Simulation summary

We ran GGA-PBE on monoclinic SnGe3O8 (space group #12) and found that its cell volume V (24 atoms) is 249.9 Å³. We ran GGA-PBEsol on CoNi2Si6 (space group P-3m1) and found that its conventional cell volume (Z = 1) is 114.5 Å³ and its volume per atom is 12.73 Å³. We ran r2SCAN+rVV10 on K2HfReO6 (space group P-6m2) and found that its unit cell volume is 280.4 Å³ and its number of atoms in the cell is 20. We ran CHGNet 0.3.0 (machine-learned potential) on cubic InP (space group #205) and found that its volume of the conventional unit cell (Z = 8) is 383.5 Å³. We ran GGA-PBEsol on cubic SrMnGa3 (space group #221) and found that its volume of the conventional unit cell (Z = 1) is 99.95 Å³. We ran r2SCAN+rVV10 on tetragonal CoSe (space group #129) and found that its unit-cell volume (4 atoms) is 73.96 Å³ and its volume per atom is 18.49 Å³. When tetragonal LiAlI4 (space group #82) is calculated with WC, the unit cell volume (12 atoms) is 479.2 Å³. We ran GGA-PBEsol on epsilon-Fe2N-type W2C and found that its unit-cell volume is 111.0 Å³, its number of atoms in the cell is 9 and its volume per atom is 12.33 Å³. We ran PET-OMAD-S (machine-learned potential) on hexagonal PtAgGa6 (space group #187) (remark: doubtful: it relaxed to a cell whose proportions differ from the given one's by over 8%) and found that its unit cell volume is 132.5 Å³ and its number of formula units Z is 1. When hexagonal SbCl5 (space group #194) is calculated with DFT-LDA, the unit cell volume is 336.6 Å³, the number of formula units Z is 2 and the volume per atom is 28.05 Å³. When rhombohedral NiFe (space group #166) is calculated with GGA-PBE, the volume of the conventional unit cell (hexagonal axes, Z = 3) is 67.94 Å³. When AgAl2O3Cl (space group Cm) is calculated with HSE, the conventional cell volume (14 atoms) is 208.1 Å³. When hexagonal BaMgOPo (space group #186) is calculated with HISS+SOC, the volume of the conventional unit cell (Z = 2) is 226.7 Å³ and the volume per atom is 28.34 Å³. We ran GGA-PBEsol on rhombohedral Ag4CdN2 (space group #166) and found that its unit cell volume (hexagonal axes) is 342.3 Å³ and its number of atoms in the cell is 21. When orthorhombic As2Sb2Se3Te3 (space group #44) is calculated with PET-OMat-S (machine-learned potential), the unit cell volume (20 atoms) is 557.2 Å³. When rhombohedral TiTaCSi (space group #160) is calculated with MACE-MPA-0 (machine-learned potential), the unit cell volume (hexagonal axes) is 162.4 Å³, the number of formula units Z is 3 and the volume per atom is 13.53 Å³.